Y2ScGa6 (space group #191), element: Sc by PBEsol, harmonic -> lowest optical phonon at Γ (negative if imaginary) by PBEsol 19 cm⁻¹, highest phonon at Γ without the LO shift by PBEsol 290 cm⁻¹, lowest phonon among the waves that double the cell (negative if imaginary) by PBEsol 32 cm⁻¹, most imaginary phonon (negative, or 0 if there is none) by PBEsol 0 cm⁻¹, top of the phonon spectrum by PBEsol 291 cm⁻¹, mean phonon frequency by PBEsol 149 cm⁻¹
ThCo2Si2 (space group I4/mmm), (001) surface by PET-MAD, on structures that it relaxed and DFT didn't (remark: on the Th side of (001), nearest to Si) -> barrier to splitting adsorbed N2 by a learned potential, which relaxed the structures 0.52 eV, energy of N2's fragments side by side by a learned potential, which relaxed the structures -2.33 eV
stishovite (SiO2) (space group #136), (110)-oriented surface, 11.9 Å thin film by DFT-PBE -> surface electron affinity 4.13 eV [experimental value: SiO2 (amorphous): surface electron affinity = 0.9 eV (300 K, approximate)]
PbCdSe2 (space group #99) by DFT (LDA) -> volume 25.9 Å³/atom
orthorhombic CaCl2 (space group Pnnm) by hybrid DFT (HSE06) -> calculated least direct gap 7.06 eV [experimental value: band gap = 10.5 eV (single crystal, XPS and quantum yield)]
Er2Re3Si3 (space group #87) by DFT (r2SCAN) (remark: 4f moments left out) -> magnetic moment 0.00 μB/atom
LuAlO3 perovskite by DD-r²SCANH with spin-orbit coupling -> calculated band gap 9.22 eV
NbCo2Pt (space group I4/mmm) by DFT (r2SCAN) -> volume 13.9 Å³/atom
ScNiSi3 (space group Cmmm) by DFT-PBE -> formation energy -0.63 eV/atom
MgCrN2 (space group R-3m) by DFT (r2SCAN) -> volume 9.2 Å³/atom
rutile-type IrO2 by DFT-PBE -> bulk modulus 269 GPa
B2 PbTe by r²SCAN+rVV10 -> density 8.95 g/cm³, energy above competing phases 253 meV/atom, cohesive energy 3.04 eV/atom, states at Fermi level 0.58 per eV per atom [experimental value: PbTe (Fm-3m): cohesive energy = 465 kJ/mol (heats of formation); PbTe (altaite, Fm-3m): density = 8.16 g/cm³ (293 K)]